compound, space group, theory, result
Ni2GaAl2, P-3m1, r²SCAN, imaginary part of the dielectric constant due to interband transitions at 0.5 eV 23; imaginary part of the dielectric constant due to interband transitions at 0.75 eV 16; imaginary part of the dielectric constant due to interband transitions at 1 eV 12; imaginary part of the dielectric constant due to interband transitions at 1.25 eV 17; imaginary part of the dielectric constant due to interband transitions at 1.5 eV 15; imaginary part of the dielectric constant due to interband transitions at 2 eV 16
orthorhombic Ba3Ge2Bi2, Immm, r2SCAN+rVV10, imaginary part of the dielectric constant due to interband transitions at 0.5 eV 18; imaginary part of the dielectric constant due to interband transitions at 0.75 eV 22; imaginary part of the dielectric constant due to interband transitions at 1 eV 18; imaginary part of the dielectric constant due to interband transitions at 1.25 eV 14; imaginary part of the dielectric constant due to interband transitions at 1.5 eV 12; imaginary part of the dielectric constant due to interband transitions at 2 eV 7.8
monoclinic Pd5Au2Zn2, C2/m, r²SCAN, imaginary part of the dielectric constant due to interband transitions at 0.5 eV 62; imaginary part of the dielectric constant due to interband transitions at 0.75 eV 47; imaginary part of the dielectric constant due to interband transitions at 1 eV 39; imaginary part of the dielectric constant due to interband transitions at 1.25 eV 31; imaginary part of the dielectric constant due to interband transitions at 1.5 eV 25; imaginary part of the dielectric constant due to interband transitions at 2 eV 18
Y3ZnS2, Immm, r²SCAN, imaginary part of the dielectric constant due to interband transitions at 0.5 eV 26; imaginary part of the dielectric constant due to interband transitions at 0.75 eV 18; imaginary part of the dielectric constant due to interband transitions at 1 eV 16; imaginary part of the dielectric constant due to interband transitions at 1.25 eV 16; imaginary part of the dielectric constant due to interband transitions at 1.5 eV 14; imaginary part of the dielectric constant due to interband transitions at 2 eV 13
LaMgCuSi2, I-4m2, r²SCAN, imaginary part of the dielectric constant due to interband transitions at 0.5 eV 27; imaginary part of the dielectric constant due to interband transitions at 0.75 eV 19; imaginary part of the dielectric constant due to interband transitions at 1 eV 23; imaginary part of the dielectric constant due to interband transitions at 1.25 eV 19; imaginary part of the dielectric constant due to interband transitions at 1.5 eV 19; imaginary part of the dielectric constant due to interband transitions at 2 eV 18
monoclinic Pd8InSn2, C2/m, r²SCAN, imaginary part of the dielectric constant due to interband transitions at 0.5 eV 78; imaginary part of the dielectric constant due to interband transitions at 0.75 eV 30; imaginary part of the dielectric constant due to interband transitions at 1 eV 22; imaginary part of the dielectric constant due to interband transitions at 1.25 eV 17; imaginary part of the dielectric constant due to interband transitions at 1.5 eV 15; imaginary part of the dielectric constant due to interband transitions at 2 eV 14
tetragonal Sc4MgNi5, P4/mmm, r²SCAN, imaginary part of the dielectric constant due to interband transitions at 0.5 eV 46; imaginary part of the dielectric constant due to interband transitions at 0.75 eV 26; imaginary part of the dielectric constant due to interband transitions at 1 eV 14; imaginary part of the dielectric constant due to interband transitions at 1.25 eV 12; imaginary part of the dielectric constant due to interband transitions at 1.5 eV 9.9; imaginary part of the dielectric constant due to interband transitions at 2 eV 7.6
La2MgIr2Al, Ibam, r²SCAN, imaginary part of the dielectric constant due to interband transitions at 3 eV 15; imaginary part of the dielectric constant due to interband transitions at 5 eV 8.5
tetragonal CeCoSi, P4/nmm, r²SCAN, imaginary part of the dielectric constant due to interband transitions at 3 eV 11; imaginary part of the dielectric constant due to interband transitions at 5 eV 8.4
hexagonal ZrOs2, P63/mmc, r²SCAN, imaginary part of the dielectric constant due to interband transitions at 0.5 eV 128; imaginary part of the dielectric constant due to interband transitions at 0.75 eV 79; imaginary part of the dielectric constant due to interband transitions at 1 eV 59; imaginary part of the dielectric constant due to interband transitions at 1.25 eV 51; imaginary part of the dielectric constant due to interband transitions at 1.5 eV 39; imaginary part of the dielectric constant due to interband transitions at 2 eV 34
monoclinic ScZrGe2, P2/c, r²SCAN, imaginary part of the dielectric constant due to interband transitions at 3 eV 14; imaginary part of the dielectric constant due to interband transitions at 5 eV 12
tetragonal Pt4AgAu4, I4/mmm, r²SCAN, imaginary part of the dielectric constant due to interband transitions at 3 eV 11; imaginary part of the dielectric constant due to interband transitions at 5 eV 5.2